r²SCAN, harmonic predicts that HfSiV (space group P4/nmm) has a maximum phonon frequency (r2SCAN) of 396 1/cm, a lowest wavenumber of the cell-doubling phonons calculated with r2SCAN (negative if imaginary) of 79 1/cm, a r2SCAN ratio of the top to the bottom of the first phonon gap (1 if gapless) of 1.07 and a volumetric heat capacity at 298 K in the harmonic approximation (r2SCAN) of 2.292 MJ/(m³·K).
r²SCAN, harmonic gives Ni7PtSi8 (space group P-1) a maximum phonon frequency (r2SCAN) of 434 1/cm, a lowest wavenumber of the cell-doubling phonons calculated with r2SCAN (negative if imaginary) of 69 1/cm and a r2SCAN upper-to-lower edge frequency ratio of the lowest phonon band gap (1 if no gap) of 1.03.
r²SCAN, harmonic gives HfN3Y2 (space group Immm) a maximum phonon frequency (r2SCAN) of 580 1/cm, a lowest wavenumber of the cell-doubling phonons calculated with r2SCAN (negative if imaginary) of 82 1/cm and a r2SCAN upper-to-lower edge frequency ratio of the lowest phonon band gap (1 if no gap) of 1.057.
r²SCAN, harmonic predicts that orthorhombic NiGe (space group Pnma) has a maximum phonon frequency (r2SCAN) of 283 1/cm, a lowest wavenumber of the cell-doubling phonons calculated with r2SCAN (negative if imaginary) of 75 1/cm, a r2SCAN ratio of the top to the bottom of the first phonon gap (1 if gapless) of 1, an RMS displacement of Ge along one axis at 0 K (r2SCAN) of 0.039 angstrom, a germanium phonon band centre ωav (r2SCAN) of 179 1/cm and a r²SCAN average force constant of germanium of 153 N/m.